r2SCAN run on Nb5Te (Cmmm) finished: worst-axis ρ_0λ = 16.7 ×10⁻¹⁶ Ω m²